compound, symmetry, case, method, remark, result
CaFeAl9, P63/mmc, -, r2SCAN, -, bare Drude plasma energy 4.11 eV; minimum unscreened ħω_p over polarizations 4.06 eV; lowest plasmon energy ħω_pl 15.46 eV; plasmonic quality factor −ε1/ε2 at 633 nm 0.12; solar absorptance of an opaque sample 35 %; luminous transmittance T_lum for a 10 nm thin film 13 %
Li3NiIn2O6, C2/m, -, r²SCAN+U, -, average on-site plus induced spin moment μs per Ni 1 μ_B
RhSnRuO6, P42nm, -, r2SCAN, -, average Bader volume of Rh 11.1 Å3; average Bader volume of Sn 9.9 Å3; average Bader volume of Ru 10.6 Å3; average Bader volume of O 11.3 Å3
CaTi5Ag, P1, -, r2SCAN, the magnetic order is undecided, "maximum on-site magnetic moment 0.64 μ_B; magnetization 0.00 T; magnitude of the spin polarization at the Fermi level 0.00 %; lowest energy among non-FM spin configurations, referenced to FM -3 meV per magnetic atom"
SnAgGe, F-43m, -, HSE12s, -, N(E) within ~0.2 eV of EF 0.522 states/eV per atom
Pd3Cu3B, Fd-3m, -, r2SCAN, -, intraband plasma frequency 3.84 eV; root-mean-square Fermi velocity 5.41 ×10⁵ m/s; figure of merit ρ0λ 18.6 ×10⁻¹⁶ Ω m²
CaFeBiHfO6, R3, -, r²SCAN+rVV10, not the ground state, electron effective mass m* 2.89 m₀
Ba5AuIn4, P4/mmm, -, r2SCAN, -, real part of the dielectric function at 633 nm -8.1; ε″(633 nm) 14
ordered Mg0.6Cd0.4S, R3m, -, EV93, -, electron effective mass m* 0.24 m₀
CsAlTe2, C2, -, PET-OMAD-S (machine-learned potential), doubtful, G_VRH 2.83 GPa; modulus of elasticity (Hill average) 7.38 GPa; Poisson's ratio (Voigt–Reuss–Hill average) 0.303; aggregate compressional wave velocity VP 1.599 km s⁻¹; polycrystalline shear wave velocity 0.850 km s⁻¹; θD from elastic constants 80.13 K
ordered Hg0.5Cd0.5Te, Cm, -, r²SCAN+rVV10, -, number of electrons in occupied 5d states per Hg atom 10; VBM-referenced center of mass of the occupied Hg 5d partial DOS -6.85 eV; number of electrons in occupied 4d states per Cd atom 10; VBM-referenced center of mass of the occupied Cd 4d partial DOS -8.55 eV; number of electrons in occupied 5s states per Te atom 1.9; VBM-referenced center of mass of the occupied Te 5s partial DOS -11.12 eV
wurtzite-stannite Cu2CdSiS4, -, Cd-site In, r²SCAN with HSE06 band edges, -, N_unpaired (q = +1) 0.00; N_unpaired (q = 0) 1; N_unpaired (q = -1) 0.00
Rb2TbSbTe4, P2/m, -, HSE06, 4f levels left out, calculated min. direct gap 1.80 eV
Ba2IrZnN, P4/mmm, +1% uniaxial strain along [110], N12, -, lowest zone-centre optic mode frequency (negative when imaginary) -42.02 cm^-1
Na2LiCrCl6, R3, -, r²SCAN+U, -, magnitude of e²qQ/h at the Cr site 0.250 MHz; highest nuclear quadrupole resonance frequency of chromium 0.125 MHz
Ni8Sn, I4/mmm, -, r2SCAN, -, net spin magnetic moment including spin–orbit interaction 3.50 μB per formula unit
LaBTeO5, Pbca, -, HSE06, -, calculated bandgap energy 5.4 eV
HgZn3S3Se, P3m1, -, WC, -, mean atomic volume 22 A^3/atom
Sc6As2Te3Se, C2/m, -, r2SCAN, -, elastic tensor component C44 72.1 GPa; elastic tensor component C55 44.3 GPa; elastic tensor component C66 38.6 GPa; elastic tensor component C15 14.0 GPa; elastic tensor component C25 -8.6 GPa; elastic tensor component C35 -7.4 GPa
wurtz-kesterite Li2ZnSnS4, -, -, r2SCAN, -, bulk modulus K 42 GPa
MgGa2SiAs4, I-42m, -, r²SCAN+rVV10, -, mean atomic volume 23 A^3/atom
V2MoAu, P4/nmm, -, r2SCAN, -, resistivity–mean free path product along the worst axis 20.3 ×10⁻¹⁶ Ω m²
Sc2RuAu, P4/mmm, -, r2SCAN, -, CIE L* 74; redness (a*) 7; b* value 6; chroma C* 9
praseodymium monosilicide (PrSi), Pnma, -, r2SCAN, -, bulk modulus K 79 GPa